AgLuS2 [R3m] by r2SCAN+rVV10 => net magnetization 0.00 μB per atom
AlO3Sb [R-3, No. 148] by DFT-PBE => net magnetization 0.00 μB per atom
BiCuF6 [R-3m, No. 166] by DFT-r2SCAN => net magnetization 0.00 μB per atom
AgSTl [Cmcm, No. 63] by optB86b-vdW => net magnetization 0.00 μB per atom
Cs2F6HgPb [R-3, No. 148] by r2SCAN+rVV10 => net magnetization 0.00 μB per atom
antiperovskite InNNi3, on the lattice of Ni3CdN by DFT-PBEsol => net magnetization 0.00 μB per atom
Cl2Sn [P-3m1, No. 164] by r2SCAN+rVV10 => net magnetization 0.00 μB per atom
CuI2Na4O2 [Ibam, No. 72] by DFT-r2SCAN => net magnetization 0.00 μB per atom